Within r²SCAN+rVV10, the (001) facet of BaSn2S5 in Pccn, orthorhombic (Ba termination above 3 S) is found to have an out-of-plane displacement of outer barium atoms (positive away from the slab centre) of -0.49 Å.
Within BEEF-vdW, TiMo4Al in C2/m, monoclinic (under uniaxial strain of -0.75% in the [001] direction) is found to have a mean density of states in a window of roughly ±0.2 eV centred on EF of 0.822 states/eV per atom.
LaY2Ni4Al2 in C2/m was studied in r²SCAN, where its DOS at EF equals 0.67 per eV per atom.
NaSr3Ta2O9 in P-3m1 was studied in GGA-PBEsol, where its lowest zone-center optical phonon frequency (negative if imaginary) equals -139.5 1/cm.